Computed values

monoclinic yttrium sesquioxide was studied in r2SCAN, where its magnetic moment equals 0.00 μB/formula unit.

Sc2Si (I4/mcm) was studied in r2SCAN, where its total magnetic moment per formula unit equals 1.81 μB.

TiVO3 (R-3) was studied in HSE06, where its total magnetic moment per formula unit equals 0.00 μB.

LuNbCo2Sb2 (I-42d) was studied in PBE, where its net magnetic moment per formula unit equals 0.00 μB.

hexagonal iron monostannide was studied in r2SCAN, where its magnetic moment equals 2.39 μB per formula unit.

Li5InO4 (Pbca) was studied in HSE06, where its net moment equals 0.00 μB per formula unit.

MnP-type ruthenium monophosphide was studied in PBE, where its total spin moment equals 0.00 μB/formula unit.

WNiP (P-62m) was studied in PBEsol, where its magnetic moment equals 0.00 μB per formula unit.

RbLiCl2 (Cmcm) was studied in r2SCAN, where its total spin moment equals 0.00 μB per formula unit.

NaHf4Ru3Au2 (P4/mmm) was studied in r2SCAN, where its magnetic moment equals 0.00 μB per formula unit.

CaNiF5 (C2/c) was studied in r²SCAN+U, where its magnetic moment equals 0.00 μB per formula unit.

Hf2MoWFe8 (P3m1) was studied in optB88-vdW (remark: doubtful; another spin order may be lower), where its net moment per formula unit equals 2.21 μB.

Within r2SCAN, HfTi6Sn4 (P63/mmc) (remark: the magnetic order is undecided) is found to have a net moment of 0.57 μB per formula unit.

ErZn5 (P6/mmm) was studied in MGGAC (remark: another spin order may be lower), where its net moment per formula unit equals 2.97 μB.

SrNi3Rh2Sb3 (Cmcm) was studied in PBE, where its total spin moment per formula unit equals 0.00 μB.

Within r²SCAN+U, MnFe2IrO6 (C2/m) is found to have a net moment of 0.00 μB per formula unit.

Within r2SCAN, KAlBr4 (P212121) is found to have a total spin moment of 0.00 μB per formula unit.

Within r2SCAN, Zn3MoN4 (Pmn21) is found to have a magnetic moment of 0.00 μB per formula unit.

Within PBEsol, MnPt2Ni2 (C2/m) (remark: another spin order may be lower) is found to have a total magnetic moment of 3.95 μB per formula unit.

Within PBEsol, Na4Sb2O5 (Cm) is found to have a magnetic moment per formula unit of 0.00 μB.

Within r²SCAN+rVV10, RbSn2CN3H6Br6 (R3) is found to have a total magnetic moment of 0.00 μB per formula unit.

Within r²SCAN+rVV10, BaPt2Sb2 (C2/m) is found to have a total magnetic moment of 0.00 μB/formula unit.

Within r²SCAN+rVV10, ThPtGa3 (I4mm) is found to have a total magnetic moment of 0.00 μB per formula unit.

Within r2SCAN, Yb2PdAg2Zn4 (P1) is found to have a total spin moment of 0.00 μB/formula unit.